| formula | case | experimental value | method | mean lattice thermal conductivity in r2SCAN with dispersion forces at 300 K [W/(m K)] | lattice thermal conductivity in its worst direction at 300 K by the Boltzmann equation in r2SCAN [W/(m K)] | ratio of the best direction's lattice thermal conductivity to the worst's at 300 K by the Boltzmann equation in r2SCAN | mean width of the phonons, as a share of their frequency, at 300 K by the Boltzmann equation in r2SCAN [%] | share of the lattice thermal conductivity that is tunnelling between modes at 300 K by the Boltzmann equation in r2SCAN [%] |
|---|---|---|---|---|---|---|---|---|
| cubic zinc telluride | temperature: 300 | thermal conductivity = 0.18 W/(cm K), or 18 W/(m K) (300 K, lattice part) | Boltzmann equation in r2SCAN+rVV10 | 20.58 | 20.58 | 1.00 | 1.07 | 0.71 |